Computed values

Formula  Space group  Case  Theory  Result
Bi2PdO4  I4cm  -  r²SCAN  n(Bi 6s) per atom summed over filled states 1.7; occupied Bi 6s band center relative to the Fermi level -10.82 eV; n(Bi 6p) per atom summed over filled states 1.5; occupied Bi 6p band center relative to the Fermi level -5.38 eV; n(Pd 4d) per atom summed over filled states 8.5; occupied Pd 4d band center relative to the Fermi level -3.32 eV
Y3NS3  Pnma  at 600 K  r²SCAN  50% quantile of the κL-weighted phonon frequency distribution for a 100 nm grain size 68 cm^-1; 90% quantile of the κL-weighted phonon frequency distribution for a 100 nm grain size 241 cm^-1
LiHSeO3  P212121, orthorhombic  -  r²SCAN  NLO coefficient d_powder 0.30 pm/V; d_max for E(2ω) ∥ E(ω) 0.41 pm/V; Miller's rule coefficient Δ 0.066 pm/V
AgMnO2  Cmcm, orthorhombic  -  r2SCAN+U  mean Ag Bader volume 18.6 Å^3; mean Mn Bader volume 8.1 Å^3; mean O Bader volume 11.9 Å^3